Computed values

zinc-blende MgSe was studied in the study of doping limits (r²SCAN, against HSE06's band edges), where its n-type doping limit below the conduction-band bottom equals -0.75 eV, its p-type doping limit above the valence-band top equals 0.38 eV and its higher doping limit equals 0.38 eV.
Within the study of doping limits (r²SCAN, against HSE06's band edges), Cu₄Bi₄S₉ in Pnma, #62 is found to have a n-type doping limit below the conduction-band bottom of 0.65 eV, a p-type doping limit above the valence-band top of 0.38 eV and a higher doping limit of 0.65 eV.